DFT results

Compound	Symmetry	Functional	Phonon-limited resistivity at 300 K [μΩ cm]	Phonon-limited mean free path of electrons at 300 K [nm]
FeRh2Zn	Fm-3m	phonons alone in PBEsol, with the spins held in order, at 300 K	7.80	21.4
antiperovskite Fe3SnN	-	phonons alone in PBEsol, with the spins held in order, at 300 K	132.45	1.4